MgNiGeO₄ (space group Imma) was studied in r2SCAN+U, where its elastic constant (C11) equals 330 GPa, its elastic constant (C12) equals 108 GPa, its elastic constant (C13) equals 137 GPa, its elastic constant (C22) equals 337 GPa, its elastic constant (C23) equals 133 GPa and its elastic constant (C33) equals 305 GPa.